DFT results

VGaAl (space group Cmmm) by r2SCAN -> plasma frequency 3.34 eV, rms Fermi velocity 4.56 ×10⁵ m/s, resistivity times mean free path 21.7 ×10⁻¹⁶ Ω m², lowest plasma frequency 1.48 eV, highest plasma frequency 4.69 eV, resistivity times mean free path along best axis 11.8 ×10⁻¹⁶ Ω m²